Computed values

| crystal | space group | system | functional | lowest optical-branch frequency at the BZ center (negative for an imaginary mode) [cm⁻¹] |
|---|---|---|---|---|
| open-framework Si (Si24) | Cmcm | +1.12% shear strain between [010] and [001] | r²SCAN | 58.91 |